First-principles data

r2SCAN, harmonic predicts that YMgPt2 (space group Fm-3m) has a lowest zone-center optical phonon frequency from r2SCAN (imaginary modes shown as negative) of 66 1/cm, a max. phonon frequency at q = 0 (r2SCAN, without NAC) of 240 1/cm, a min. cell-doubling phonon freq. (r2SCAN, imaginary as negative) of 26 1/cm, a r²SCAN minimum phonon frequency (negative if imaginary, otherwise set to 0) of -15 1/cm and a maximum phonon wavenumber at the r2SCAN level of 261 1/cm. r2SCAN+rVV10, harmonic gives ScGeS$_3$ (space group R-3, No. 148) a lowest zone-center optical phonon frequency from r2SCAN (imaginary modes shown as negative) of 105 1/cm, a max. phonon frequency at q = 0 (r2SCAN, without NAC) of 385 1/cm, a min. cell-doubling phonon freq. (r2SCAN, imaginary as negative) of 30 1/cm, a r²SCAN minimum phonon frequency (negative if imaginary, otherwise set to 0) of 0 1/cm, a maximum phonon wavenumber at the r2SCAN level of 414 1/cm and a first moment of the normalized r2SCAN phonon density of states of 230 1/cm. r2SCAN+D4, harmonic predicts that HfNbTe (space group P4/nmm) (at: X) has a lowest zone-center optical phonon frequency from r2SCAN (imaginary modes shown as negative) of 28 1/cm, a max. phonon frequency at q = 0 (r2SCAN, without NAC) of 238 1/cm, a min. cell-doubling phonon freq. (r2SCAN, imaginary as negative) of 14 1/cm, a r²SCAN minimum phonon frequency (negative if imaginary, otherwise set to 0) of 0 1/cm, a maximum phonon wavenumber at the r2SCAN level of 240 1/cm and a first moment of the normalized r2SCAN phonon density of states of 130 1/cm. r2SCAN, harmonic predicts that LaNiH7 (space group P63/mmc) has a lowest zone-center optical phonon frequency from r2SCAN (imaginary modes shown as negative) of 70 1/cm, a max. phonon frequency at q = 0 (r2SCAN, without NAC) of 1927 1/cm, a min. cell-doubling phonon freq. (r2SCAN, imaginary as negative) of 44 1/cm, a r²SCAN minimum phonon frequency (negative if imaginary, otherwise set to 0) of 0 1/cm, a maximum phonon wavenumber at the r2SCAN level of 1974 1/cm and a first moment of the normalized r2SCAN phonon density of states of 856 1/cm. r2SCAN, harmonic predicts that Al$_2$ZnHf (space group P4/mmm, No. 123) has a lowest zone-center optical phonon frequency from r2SCAN (imaginary modes shown as negative) of 131 1/cm, a max. phonon frequency at q = 0 (r2SCAN, without NAC) of 332 1/cm, a min. cell-doubling phonon freq. (r2SCAN, imaginary as negative) of 101 1/cm, a r²SCAN minimum phonon frequency (negative if imaginary, otherwise set to 0) of 0 1/cm, a maximum phonon wavenumber at the r2SCAN level of 360 1/cm and a first moment of the normalized r2SCAN phonon density of states of 206 1/cm. r2SCAN, harmonic predicts that La$_3$RbO$_5$ (space group R3m, No. 160) has a lowest zone-center optical phonon frequency from r2SCAN (imaginary modes shown as negative) of 48 1/cm, a max. phonon frequency at q = 0 (r2SCAN, without NAC) of 522 1/cm, a min. cell-doubling phonon freq. (r2SCAN, imaginary as negative) of 20 1/cm, a r²SCAN minimum phonon frequency (negative if imaginary, otherwise set to 0) of 0 1/cm, a maximum phonon wavenumber at the r2SCAN level of 581 1/cm and a first moment of the normalized r2SCAN phonon density of states of 227 1/cm. r2SCAN, harmonic gives Ba2PdRhN2 (space group Pmmm) a lowest zone-center optical phonon frequency from r2SCAN (imaginary modes shown as negative) of 70 1/cm, a max. phonon frequency at q = 0 (r2SCAN, without NAC) of 737 1/cm, a min. cell-doubling phonon freq. (r2SCAN, imaginary as negative) of 32 1/cm, a r²SCAN minimum phonon frequency (negative if imaginary, otherwise set to 0) of 0 1/cm, a maximum phonon wavenumber at the r2SCAN level of 737 1/cm and a first moment of the normalized r2SCAN phonon density of states of 236 1/cm. r2SCAN+rVV10, harmonic predicts that La$_2$CF (space group R-3m, No. 166) has a lowest zone-center optical phonon frequency from r2SCAN (imaginary modes shown as negative) of 37 1/cm, a max. phonon frequency at q = 0 (r2SCAN, without NAC) of 428 1/cm, a min. cell-doubling phonon freq. (r2SCAN, imaginary as negative) of 7 1/cm, a r²SCAN minimum phonon frequency (negative if imaginary, otherwise set to 0) of 0 1/cm, a maximum phonon wavenumber at the r2SCAN level of 430 1/cm and a first moment of the normalized r2SCAN phonon density of states of 197 1/cm. r2SCAN+rVV10, harmonic gives PdFr$_2$Br$_4$ (space group P4/mmm, No. 123) a lowest zone-center optical phonon frequency from r2SCAN (imaginary modes shown as negative) of 43 1/cm, a max. phonon frequency at q = 0 (r2SCAN, without NAC) of 241 1/cm, a min. cell-doubling phonon freq. (r2SCAN, imaginary as negative) of 5 1/cm, a r²SCAN minimum phonon frequency (negative if imaginary, otherwise set to 0) of 0 1/cm, a maximum phonon wavenumber at the r2SCAN level of 246 1/cm and a first moment of the normalized r2SCAN phonon density of states of 92 1/cm.